Calculations on SrSi [Pnma] with PBEsol yield a unit-cell volume of 213.1 Å³, a number of formula units Z of 4 and a volume per atom of 26.63 Å³.
With PET-OMAD-S (machine-learned potential), we obtain for In5GaAs2P4 [C2] a unit-cell volume (24 atoms) of 608.3 Å³.
Calculations on Ba2Zn2BiSbF2 [P4mm] with LDA yield a unit-cell volume (8 atoms) of 183.1 Å³.
With PBEsol, we obtain for beta-brass (CuZn) [Pm-3m] a unit-cell volume (2 atoms) of 24.55 Å³ and a volume per atom of 12.27 Å³.
Calculations on TiTa2 [P6_3/mmc] with PET-OMat-S (machine-learned potential) yield a unit-cell volume (12 atoms) of 227.3 Å³.
With vdW-DF-cx, we obtain for NaV2O4 [C2/c] a unit-cell volume of 313.0 Å³ and a number of atoms in the cell of 28.
With HSE06, we obtain for Fe3Pt2Pd [P4/mmm] a unit-cell volume of 84.96 Å³ and a number of atoms in the cell of 6.
Calculations on TiMoCN [P-3m1] with r2SCAN yield a unit-cell volume of 82.25 Å³, a number of atoms in the cell of 8 and a volume per atom of 10.28 Å³.
Calculations on Ga2GeSe5 [Cmcm] with SevenNet-l3i5 (machine-learned potential) yield a unit-cell volume (Z = 4) of 941.1 Å³ and a volume per atom of 29.41 Å³.
Calculations on GeBi3SbSe7 [P3m1] with r²SCAN+rVV10 yield a unit-cell volume (12 atoms) of 329.3 Å³ and a volume per atom of 27.44 Å³.
Calculations on KTlSeO3 [P6_3] with r2SCAN yield a unit-cell volume of 241.3 Å³ and a number of formula units Z of 2.
With r²SCAN+U, we obtain for AgCoPO4 [P-1] a unit-cell volume (Z = 4) of 327.9 Å³.
Calculations on Pt2Ag3 [Immm] with PBEsol yield a unit-cell volume (10 atoms) of 158.6 Å³.
Calculations on Sm3Au3Sb4 [I-43d] with r²SCAN+rVV10 yield a unit-cell volume (Z = 4) of 984.0 Å³ and a volume per atom of 24.60 Å³.
Calculations on rock-salt hafnium monocarbide [Fm-3m] with PBEsol yield a unit-cell volume (Z = 4) of 97.66 Å³.
With r²SCAN+rVV10, we obtain for 2H delafossite copper(I) aluminate a unit-cell volume of 78.56 Å³ and a number of formula units Z of 2.
With PET-MAD-S 1.6 (machine-learned potential), we obtain for V2Rh3Ir3 [P-6m2] a unit-cell volume (Z = 1) of 109.1 Å³ and a volume per atom of 13.64 Å³.
With r2SCAN, we obtain for Ti4Co3IrSb4 [P-43m] a unit-cell volume (Z = 1) of 209.0 Å³ and a volume per atom of 17.42 Å³.
Calculations on cubic perovskite BaNbO3 [Pm-3m] with PBE0 yield a unit-cell volume (Z = 1) of 67.95 Å³.
With rVV10, we obtain for Pb2CdI6 [P-31m] a unit-cell volume (9 atoms) of 369.4 Å³.
With SOGGA11, we obtain for CaAlSbO [P63mc] a unit-cell volume (8 atoms) of 182.0 Å³.
Calculations on SrMg4O5 [Pmmn] with r2SCAN yield a unit-cell volume of 862.4 Å³ and a number of formula units Z of 8.
Calculations on HfV2N [P4/nmm] with HSE06 yield a unit-cell volume of 101.0 Å³ and a number of formula units Z of 2.
With r2SCAN, we obtain for Lu2ReC2 [Pnma] a unit-cell volume of 307.2 Å³ and a number of atoms in the cell of 20.